{"compound": "In₃Sb₂As", "space_group": "I4̄m2, No. 119", "method": "r²SCAN+D4", "volume of the conventional unit cell [Å³]": 390.7, "number of formula units Z": 2, "volume per atom [Å³]": 32.56}
{"compound": "SnCN₂H₅I₃", "space_group": "Amm2, No. 38", "method": "LDA", "volume of the conventional unit cell [Å³]": 467.1, "number of formula units Z": 2, "volume per atom [Å³]": 19.46}